Within r2SCAN, tetragonal yttrium molybdenum oxide YMoO4 in I41/amd, No. 141 (remark: another spin order may be lower) is found to have a net moment per formula unit of 1.00 μB.

cubic intermetallic TiAg7 in Fm-3m, No. 225 was studied in r2SCAN (remark: the magnetic order is undecided), where its net magnetic moment per f.u. equals 0.00 μB.

Within revPBE, TiCrC2 in Fd-3m (remark: another spin order may be lower) is found to have a total magnetic moment per formula unit of 0.94 μB.

Within r2SCAN, rhombohedral lithium silver tantalum oxide Li6Ag3Ta15O44 in R-3, No. 148 is found to have a magnetic moment of 0.00 μB/formula unit.

tetragonal intermetallic HfPd4Al in I4/mmm, No. 139 was studied in r2SCAN, where its net moment equals 0.00 μB/formula unit.

rhombohedral intermetallic ScZrMnNi3 in R3m, No. 160 was studied in r2SCAN, where its magnetic moment equals 3.1 μB/formula unit.

tetragonal Si2O3(SO4) in P41212, No. 92 was studied in HSE06, where its magnetic moment per formula unit equals 0.00 μB.

CrCo2Ni2 in C2/m was studied in r2SCAN+rVV10 (remark: another spin order may be lower), where its net moment equals 6.54 μB/formula unit.

Within r2SCAN+rVV10, trigonal lithium plutonium chloride LiPuCl6 in P-31m, No. 162 is found to have a magnetic moment of 0.00 μB/formula unit.

FeSO4 in Pnma was studied in HSE06 (remark: in its own antiferromagnetic order), where its magnetic moment equals 0.00 μB per formula unit.

Y3O4Cl in Cmcm was studied in r2SCAN, where its total magnetic moment per formula unit equals 0.00 μB.

trigonal Ru4S3OCl4 in P3m1, No. 156 was studied in PBEsol, where its net magnetic moment per f.u. equals 0.00 μB.

rhombohedral Pb4TiGe3O12 in R3m, No. 160 was studied in r2SCAN, where its net magnetic moment equals 0.00 μB/formula unit.

Within PBE, cubic intermetallic MoCo2 in Fd-3m, No. 227 (remark: doubtful; another spin order may be lower) is found to have a total spin moment of 1.87 μB per formula unit.

Within LDA, hexagonal uranium iridium boride UIr3B2 in P6/mmm, No. 191 (remark: other calculations of this phase find no net moment) is found to have a magnetic moment per formula unit of 1.80 μB.

Within r2SCAN, cubic intermetallic Ir3PtBe4 in Im-3m, No. 229 is found to have a magnetic moment of 0.00 μB per formula unit.

α-HC(NH2)2SnI3 in Amm2, No. 38 was studied in r2SCAN+rVV10, where its total magnetic moment equals 0.00 μB/formula unit.

NaCl-type NpP was studied in PBEsol+SOC, where its net magnetic moment equals 2.96 μB per formula unit.

MgZn2GaN3 in P63mc was studied in r2SCAN, where its net magnetic moment per f.u. equals 0.00 μB.

trigonal rubidium chromium vanadium chloride RbCrVCl6 in P312, No. 149 was studied in LDA (remark: another spin order may be lower), where its net magnetic moment equals 6.00 μB per formula unit.

CaTiH5 in Imma was studied in PBEsol (remark: another spin order may be lower), where its magnetic moment equals 0.76 μB/formula unit.

orthorhombic intermetallic EuCd2 in Imma, No. 74 was studied in N12 (remark: other calculations of this phase find no net moment), where its magnetic moment equals 6.96 μB per formula unit.

rhombohedral calcium magnesium sulfide Ca4MgS5 in R-3m, No. 166 was studied in HSE06, where its total magnetic moment per formula unit equals 0.00 μB.

tetragonal Co2Ni2GeSi in P4mm, No. 99 was studied in PBEsol (remark: another spin order may be lower), where its total magnetic moment equals 0.67 μB per formula unit.

Within PBE, cubic iron nickel oxide FeNiO2 in Fd-3m, No. 227 (remark: not the ground state; doubtful) is found to have a net magnetic moment of 6.0 μB/formula unit.

Within r2SCAN+rVV10, monoclinic USe2Br2 in C2/m, No. 12 is found to have a net magnetic moment of 0.00 μB/formula unit.

trigonal potassium cobalt rhodium fluoride KCoRhF6 in P312, No. 149 was studied in r2SCAN+U, where its magnetic moment per formula unit equals 3.00 μB.

Within r2SCAN, tetragonal intermetallic ZrAu2 in I4/mmm, No. 139 (remark: the magnetic order is undecided) is found to have a net moment of 0.00 μB/formula unit.

tetragonal intermetallic Ni2Co3 in I4/mmm, No. 139 was studied in PBEsol+SOC (remark: another spin order may be lower), where its total magnetic moment equals 6.12 μB per formula unit.

tetragonal Ba2RhPdB2N2 in P-4m2, No. 115 was studied in r2SCAN, where its net moment equals 0.00 μB/formula unit.

Within r2SCAN+rVV10, AgRuO(PO4) in Pmc21 is found to have a total spin moment of 0.00 μB/formula unit.

Within r2SCAN, Sr2Ga2S in R-3m is found to have a net moment of 0.00 μB/formula unit.